1. LiCdPO4 in Pna21, No. 33: r2SCAN meta-GGA (remark: signs depend on the cell's orientation) optical-phonon contribution to the Pockels tensor element r23 -1.27 pm/V, optical-phonon contribution to the Pockels tensor element r13 -0.66 pm/V, optical-phonon contribution to the Pockels tensor element r42 -0.25 pm/V, optical-phonon contribution to the Pockels tensor element r33 -0.30 pm/V, optical-phonon contribution to the Pockels tensor element r51 -0.15 pm/V
2. C2H4AgN5O5 in Cc, No. 9: r2SCAN and r2SCAN+rVV10 (remark: signs depend on the cell's orientation) optical-phonon contribution to the Pockels tensor element r11 2.83 pm/V, optical-phonon contribution to the Pockels tensor element r53 -3.04 pm/V, optical-phonon contribution to the Pockels tensor element r42 2.68 pm/V, optical-phonon contribution to the Pockels tensor element r51 1.29 pm/V, optical-phonon contribution to the Pockels tensor element r31 -1.88 pm/V, optical-phonon contribution to the Pockels tensor element r33 -0.56 pm/V
3. SeF in P1, No. 1: r2SCAN and r2SCAN+rVV10 (remark: signs depend on the cell's orientation) optical-phonon contribution to the Pockels tensor element r33 -4.19 pm/V, optical-phonon contribution to the Pockels tensor element r51 -1.37 pm/V, optical-phonon contribution to the Pockels tensor element r21 -1.50 pm/V, optical-phonon contribution to the Pockels tensor element r13 -2.09 pm/V, optical-phonon contribution to the Pockels tensor element r62 0.39 pm/V, optical-phonon contribution to the Pockels tensor element r61 0.19 pm/V
4. Mg3Al14O24 in Cm, No. 8: r2SCAN meta-GGA (remark: signs depend on the cell's orientation) optical-phonon contribution to the Pockels tensor element r13 0.10 pm/V, optical-phonon contribution to the Pockels tensor element r33 0.07 pm/V, optical-phonon contribution to the Pockels tensor element r53 0.04 pm/V, optical-phonon contribution to the Pockels tensor element r31 0.03 pm/V, optical-phonon contribution to the Pockels tensor element r42 -0.01 pm/V, optical-phonon contribution to the Pockels tensor element r11 -0.03 pm/V
5. Sr2ZnGe2O7 melilite: r2SCAN meta-GGA (remark: signs depend on the cell's orientation) optical-phonon contribution to the Pockels tensor element r41 0.88 pm/V, optical-phonon contribution to the Pockels tensor element r63 0.05 pm/V
6. SrAl12O19 in P63mc, No. 186: r2SCAN meta-GGA (remark: signs depend on the cell's orientation) optical-phonon contribution to the Pockels tensor element r33 1.17 pm/V, optical-phonon contribution to the Pockels tensor element r51 -0.12 pm/V, optical-phonon contribution to the Pockels tensor element r13 0.11 pm/V
7. AgGaTeS in Cc, No. 9: r2SCAN and r2SCAN+rVV10 (remark: signs depend on the cell's orientation) optical-phonon contribution to the Pockels tensor element r42 -0.84 pm/V, optical-phonon contribution to the Pockels tensor element r51 1.05 pm/V, optical-phonon contribution to the Pockels tensor element r23 -0.61 pm/V, optical-phonon contribution to the Pockels tensor element r13 0.67 pm/V, optical-phonon contribution to the Pockels tensor element r53 0.37 pm/V, optical-phonon contribution to the Pockels tensor element r31 -0.23 pm/V
8. Sc3InS6 in R3, No. 146: r2SCAN meta-GGA (remark: signs depend on the cell's orientation) optical-phonon contribution to the Pockels tensor element r33 0.35 pm/V, optical-phonon contribution to the Pockels tensor element r51 0.70 pm/V, optical-phonon contribution to the Pockels tensor element r22 0.11 pm/V, optical-phonon contribution to the Pockels tensor element r11 0.49 pm/V, optical-phonon contribution to the Pockels tensor element r41 0.13 pm/V, optical-phonon contribution to the Pockels tensor element r13 -0.16 pm/V